DFT results

AgMgAlS3 (space group C2221, #20); HSE06; calculated band gap: 2.8 eV
PdAm(IO3)4 (space group P1, #1); r2SCAN; nearest neighbours (I–O): 1.81 Å; nearest neighbours (Pd–O): 2.08 Å; nearest neighbours (Am–O): 2.44 Å
SrAgZn11 (space group C2/m, #12); r2SCAN; width of hyperbolic range: 0.00 eV; mean interband ε2 from 800 to 2500 nm: 55
ordered MgTe0.8Se0.2 (space group I-4m2, #119); HSEsol; magnetic moment: 0.0 μB/atom
PdGeF6 (space group P-31c, #163); r2SCAN; mean spins with what they induce (Pd): 2 μB
P63/mmc SrCuAs(10-10) grown on F-43m SiGe(110); r²SCAN+rVV10; work of separation: 1.28 J/m²; shortest distance across: 2.29 Å; interface dipole: -1.19 eV
Na2TiF6 (space group P321, #150); r2SCAN; nearest neighbours (Ti–F): 1.87 Å; nearest neighbours (Na–F): 2.21 Å
CaLu2Ru (space group P4/mmm); HSE06 (remark: without LO-TO splitting); highest zone-center phonon: 170 cm-1
CaPdAgSn (space group F-43m, #216); r2SCAN; interband ε2 (3 eV): 6.2; interband ε2 (5 eV): 7.6
Zr5PdIn4 (space group P4/mmm, #123); r2SCAN (remark: metallic, and in good metals electrons carry most of the heat); bulk over shear modulus: 2.10; longitudinal sound speed: 4.65 km/s; transverse sound speed: 2.51 km/s; mean sound speed: 2.80 km/s; Debye temperature: 301 K; minimum lattice thermal conductivity: 0.70 W/(m K)
La6Ge2SiSe3 (space group C2/m, #12); r²SCAN+rVV10; interband ε2 (3 eV): 8.1; interband ε2 (5 eV): 7.5
CsAg3Se2 (space group C2/m, #12), (100) slab, 22.8 Å thick layer; r²SCAN+rVV10; surface electron affinity: 3.6 eV
Sr3CoSb2O9 (space group C2/m, #12); r²SCAN+U; distance to the next valence band of its spin: 0.01 eV
Pb2InNbO6 (space group Fm-3m, #225); PBEsol; lowest optical phonon at the zone centre (negative if imaginary): -179.8 cm⁻¹; mean electronic relative permittivity: 6.938; long-wavelength refractive index (mean over directions): 2.634; birefringence (extraordinary less ordinary index): 0.000
CaRhSi4 (space group C2/m, #12); r2SCAN; interband ε2 (0.5 eV): 26; interband ε2 (0.75 eV): 17; interband ε2 (1 eV): 17; interband ε2 (1.25 eV): 22; interband ε2 (1.5 eV): 24; interband ε2 (2 eV): 23
IrPd3In4 (space group P4/mmm); r2SCAN; reflectance (450 nm): 43 %; reflectance (550 nm): 45 %; reflectance (633 nm): 49 %; reflectance (650 nm): 50 %